Calculated properties

According to r2SCAN, Ba2AuN (Cmcm) (+1% biaxial strain in the (001) plane) has a first-shell N bond distance (max.) of 2.838 Å and a lattice strain Δd/d0 of the (001) planes of -1.044 %.
At the r2SCAN level, Eu₂W₃O₁₂ (C2/c) shows an energy above the ground-state hull of 0.0 meV per atom, an E_coh of 6.32 eV/atom, a density ρ of 7.32 g/cc and an energy of formation including the spin-orbit interaction of -2.649 eV/atom. Experiment gives it a density of 7440 kg/m³.
According to r2SCAN, In₃Al₃Sb₂As₄ (P3m1) (under biaxial strain of -1% in the (11-20) plane) has a frequency of the lowest Γ-point optical mode (negative values denote imaginary frequencies) of 30.40 cm^-1.
According to r2SCAN+rVV10, ZnIn2Te4 (I-4) has a modulus of rigidity of 18 GPa and a modulus of elasticity of 45 GPa.
At the r2SCAN level, Y₃RuAl₃Sn₂ (P-62m) shows a modulus of rigidity of 56.0 GPa, a modulus of elasticity of 137 GPa, a Poisson's ratio ν of 0.22, a density ρ of 5.77 g/cc, a K of 81.2 GPa and a universal anisotropy index A^U of 0.50.
According to r2SCAN, Zn₂CrN₃ (Cmc2₁) has a density ρ of 5.51 g/cc, a decomposition energy ΔEd (compound minus competing phases) of 42 meV per atom, an E_coh of 3.76 eV/atom and a density of states at the Fermi level of 0.16 per eV per atom.
At the r2SCAN level, Hf3Fe2Rh3Sn3 (Imm2) shows a maximum magnetic moment on an individual atom of 2.31 μB, a magnetisation μ0M of 0.00 T, a magnitude of the spin polarisation of the Fermi-level density of states of 0.00 % and a min(E_non-FM) − EFM of -159 meV per magnetic atom.
At the r2SCAN+rVV10 level, the 2D heterostructure magnesium thioaluminate/platinum diselenide shows an interlayer binding energy per unit area of 12.9 meV/Å^2, an interlayer spacing of 3.51 Å and an interface dipole Δ of -0.143 eV.
According to r2SCAN, CuPS (Pnma) has a Vzz(Cu) of 1.57 ×10²¹ V/m², an asymmetry parameter of the electric field gradient at Cu of 0.26, a Cu quadrupolar coupling constant CQ (absolute value) of 8.36 MHz, a highest ν_NQR(Cu) of 4.23 MHz, a Vzz(P) of -8.76 ×10²¹ V/m² and an asymmetry parameter of the electric field gradient at P of 0.25.
According to r2SCAN+rVV10, Zn₃SbTe₂ (P3m1) has a net magnetization of 0.0 μB/atom.
At the r2SCAN+U+rVV10 level, CrI₂Cl (C2/m) shows an average electron effective mass of 2.00 m_e.
At the r2SCAN level, CaAu₅In (I-4m2) shows a mean ε2 over 800–2500 nm (interband only, no Drude term) of 43.